At the r2SCAN level, the (10-11) facet of rhombohedral Mg3RuO6 [R-3, #148] (remark: on the MgO side of (10−11), nearest to O) shows an Ea(H2* dissociation, r2SCAN) of 0.17 eV, a H2 dissociation barrier starting from the gas-phase molecule at the r2SCAN level of 0.05 eV and a H2 dissociation TS energy (r2SCAN) of 0.05 eV.